DFT results

With r2SCAN+rVV10, we obtain for CrSbTe (space group Pmn21) a volume of the conventional unit cell (Z = 2) of 149.7 Å³. With DFT-PBEsol, we obtain for Hf2Sb (space group I4/mmm) a volume of the conventional unit cell (Z = 8) of 512.2 Å³. With mBEEF, we obtain for CoPdSn4 (space group P4/mmm) a volume of the conventional unit cell (6 atoms) of 123.0 Å³. Calculations on NaCrSe2 (space group R-3m) with PET-OMat-S (machine-learned potential) yield a volume of the conventional unit cell (hexagonal axes) of 253.6 Å³ and a number of atoms in the cell of 12. With DFT-r2SCAN, we obtain for lacroixite (NaAl(PO4)F) a volume of the conventional unit cell (32 atoms) of 327.7 Å³. Calculations on pyrochlore Tm2Ge2O7 with DFT-r2SCAN yield a volume of the conventional unit cell (88 atoms) of 946.0 Å³ and a volume per atom of 10.75 Å³. With DFT-r2SCAN, we obtain for Cr2NiIn (space group P4mm) a volume of the conventional unit cell of 58.72 Å³ and a number of formula units Z of 1. Calculations on NdPmO2Se (space group P3m1) with DFT-r2SCAN yield a volume of the conventional unit cell (5 atoms) of 96.55 Å³. With PBE+U, we obtain for Li4Mn3ZnO8 (space group C2/m) a volume of the conventional unit cell (32 atoms) of 299.8 Å³ and a volume per atom of 9.370 Å³. Calculations on HfZr3Se4H8 (space group R3m) with AM05 yield a volume of the conventional unit cell (hexagonal axes) of 568.7 Å³, a number of formula units Z of 3 and a volume per atom of 11.85 Å³. Calculations on Ba3SiSe5 (space group I4/mcm) with DFT-r2SCAN yield a volume of the conventional unit cell (Z = 4) of 1099 Å³ and a volume per atom of 30.53 Å³. Calculations on Sc2In2AlN5 (space group R3m) with MACE-MPA-0 (machine-learned potential) yield a volume of the conventional unit cell (hexagonal axes) of 345.8 Å³ and a number of formula units Z of 3. Calculations on MgZn3S4 (space group R-3m) with DFT-r2SCAN yield a volume of the conventional unit cell (hexagonal axes) of 397.7 Å³ and a number of formula units Z of 3. With DFT-PBEsol, we obtain for Rb2Pt3S4 (space group Fmmm) a volume of the conventional unit cell of 889.2 Å³ and a number of formula units Z of 4. With HSE12, we obtain for ZrVGe (space group P4/nmm) a volume of the conventional unit cell (Z = 2) of 99.67 Å³ and a volume per atom of 16.61 Å³. With DFT-r2SCAN, we obtain for RbSc4As3Te2 (space group R-3m) a volume of the conventional unit cell (hexagonal axes) of 755.4 Å³ and a number of formula units Z of 3. With DFT-r2SCAN, we obtain for Sn5CdSe6 (space group C2/m) a volume of the conventional unit cell (Z = 2) of 641.7 Å³ and a volume per atom of 26.74 Å³. With r2SCAN+rVV10, we obtain for Sn2(PO4)Cl (space group Ama2) a volume of the conventional unit cell of 553.9 Å³ and a number of formula units Z of 4. Calculations on V12RhPt3 (space group Pmmm) with DFT-r2SCAN yield a volume of the conventional unit cell of 218.4 Å³ and a number of atoms in the cell of 16. With Tersoff (force field), we obtain for Si3Ge7 (space group R3m) a volume of the conventional unit cell (hexagonal axes) of 654.0 Å³ and a number of atoms in the cell of 30. With r2SCAN+rVV10, we obtain for Rh2SiTe2 (space group C2/m) a volume of the conventional unit cell of 404.0 Å³ and a number of atoms in the cell of 20. Calculations on Na2ZnNbO4 (space group P-6m2) with PW91 yield a volume of the conventional unit cell (8 atoms) of 115.3 Å³. Calculations on In3Ga2As2Sb3 (space group C2) with DFT-r2SCAN yield a volume of the conventional unit cell (20 atoms) of 596.8 Å³. Calculations on hexagonal BaVS3 (space group P63/mmc) with DFT-PBE yield a volume of the conventional unit cell of 224.1 Å³ and a number of formula units Z of 2. Calculations on La3Ti2N3O4 (space group I-4m2) with PET-OMAD-S+D3(BJ) (machine-learned potential) yield a volume of the conventional unit cell (24 atoms) of 309.0 Å³. Calculations on calcite-type CrBO3 with DFT-PBEsol yield a volume of the conventional unit cell (hexagonal axes) of 256.3 Å³ and a number of atoms in the cell of 30. Calculations on HfCu2Zn (space group P4/mmm) with DFT-r2SCAN yield a volume of the conventional unit cell (4 atoms) of 58.04 Å³ and a volume per atom of 14.51 Å³. With DFT-r2SCAN, we obtain for Na4V2O7 (space group P212121) a volume of the conventional unit cell of 753.5 Å³ and a number of atoms in the cell of 52. With DFT-r2SCAN, we obtain for Mn3Al10 (space group P63/mmc) a volume of the conventional unit cell of 384.8 Å³, a number of atoms in the cell of 26 and a volume per atom of 14.80 Å³. Calculations on CoFe2O4 (space group Fd-3m) with rigid-ion Morse (force field) yield a volume of the conventional unit cell of 577.1 Å³ and a number of formula units Z of 8. With DFT-r2SCAN, we obtain for Sr2Ca2Zn3Si5 (space group P-6m2) a volume of the conventional unit cell of 266.4 Å³, a number of formula units Z of 1 and a volume per atom of 22.20 Å³. With DFT-r2SCAN, we obtain for NbS (space group Pnma) a volume of the conventional unit cell of 128.3 Å³ and a number of formula units Z of 4.